First-principles data

Ni₃Si₄ [R3̄m] (element: Ni) was studied in r2SCAN, harmonic, where its high-to-low edge ratio of the lowest-lying vibrational band gap at the r2SCAN level (1 if no gap opens) equals 1, its zero-point energy (r2SCAN) equals 48.2 meV atom⁻¹, its r²SCAN-calculated S_vib at 298 K equals 163.8 J/(mol K), its r2SCAN Ni-projected mean phonon frequency ⟨ω⟩ equals 219 cm⁻¹, its nickel mean force constant ⟨F⟩ calculated with r2SCAN equals 198 N/m and its 1D u_rms(Ni) at 0 K (r2SCAN) equals 0.0404 Å.